First-principles data

- cubic Dy8CP6 (Fm-3m, #225): DFT-r2SCAN unit-cell volume (60 atoms) 1403 Å³, volume per atom 23.38 Å³